Computed values

Crystal; Symmetry; Case; Theory; Result
(101)-oriented CuRh5 surface; P4/mmm; film 7.8 angstroms in thickness; r2SCAN; mean density of states in a window of roughly ±0.2 eV centred on EF 1.492 states/eV per atom
(H6IO6)(HSO4); P-1; -; r²SCAN+rVV10; "C24 -3.0 GPa; C25 -1.9 GPa; C26 -1.8 GPa; C34 -3.3 GPa; C35 -1.2 GPa; C36 -2.4 GPa"
BrO3TiY; C2/m; -; r²SCAN shifted to the HSE06 gap; "refractive index n for 589 nm light polarised at 40° to the c axis 2.09; nb(589 nm) 2.10; 589 nm refractive index along an indicatrix axis inclined at 24° to a 2.17"
F8Pb3Ra; I4/mmm; -; r2SCAN; "mean Bader charge on radium atoms 1.75 e; mean Bader charge on lead atoms 1.62 e; mean Bader charge on fluorine atoms -0.83 e"
F4PbPd; I4/mcm; -; r2SCAN; "nearest-neighbour bond length d(Pd–F) 1.99 Å; nearest-neighbour bond length d(Pb–F) 2.55 Å"
IrNiRuTa; Pmmm; -; r2SCAN; DOS at EF 0.55 per eV per atom
Mg2Pd2Au; C2/m; -; r2SCAN; "σ_abs/V for a small spherical nanoparticle in water at λ = 400–700 nm 28 μm²/μm³; σ_abs/V for a small spherical nanoparticle in water at λ = 700–1350 nm 3.8 μm²/μm³"
film of cubic TiW(100) [bcc (100)] on tetragonal NbAs(001); -; -; r²SCAN+rVV10; minimum distance across the interface d_min 2.38 Å
(211)-oriented CaIn4Ni surface; Pmma; -; r2SCAN; r2SCAN molecular adsorption energy of NH3 -0.99 eV
3R-niobium disulphide; R3m; -; r2SCAN; mean density of states in a window of roughly ±0.4 eV centred on EF 0.702 states/eV per atom
BeSb2O6; P42/mnm; -; r2SCAN; me* 0.32 m0
Pd6Se; Pnma; -; r2SCAN; "spectral width of the hyperbolic region 0.00 eV; C* 1; L* 80; colour coordinate a* 0.00; CIELAB yellow-blue coordinate b* 1; minimum ħω_p over polarizations 1.89 eV"